Simulation summary

Task: estimate the r2SCAN result for SrZn₂ (space group Imma, orthorhombic).
Answer: superconducting gap 0.12 meV, London penetration depth 65 nm, coherence length 600 nm, Sommerfeld coefficient with phonon enhancement 5.4 mJ/(K² mol of formula units), states of both spins at Fermi level 0.50 per eV per atom and plasma energy 3.7 eV

Task: estimate the r2SCAN result for ScVPt₂Sn₂ (space group Pmn2₁, orthorhombic).
Answer: bulk over shear modulus 2.29, longitudinal sound speed 4.44 km/s, transverse sound speed 2.33 km/s, mean sound speed 2.61 km/s, Debye temperature 285 K and minimum lattice thermal conductivity 0.68 W/(m K)